rubidium chromium oxide Rb<sub>2</sub>CrO<sub>3</sub> in C2/c by hybrid DFT (HSE06) -> theoretical electronic band gap 3.44 eV
Ta<sub>2</sub>W<sub>4</sub>Ti intermetallic in R-3m by DFT (r2SCAN) -> theoretical electronic band gap 0.00 eV